Simulation summary

| formula | method | remark | electronic permittivity of the film along the normal |
|---|---|---|---|
| monoclinic HfZrO4(10-2)/ML WSe2 | r2SCAN+rVV10 | this method missed its lab check | 4.85 |
| tetragonal ZrO2(101)/cubic Pd(111) | r2SCAN+rVV10 | this method missed its lab check | 5.12 |
| monoclinic Ta2O5(100)/cubic Pt(111) | r2SCAN+rVV10 | this method missed its lab check | 5.12 |
| trigonal Si3N4(10-10)/hexagonal WC(10-11) | r2SCAN+rVV10 | this method missed its lab check | 4.07 |